{"formula": "GdBiCuO4", "sg": "I4mm", "xc": "r2SCAN+rVV10", "distance to the next valence band of its spin [eV]": 0.74}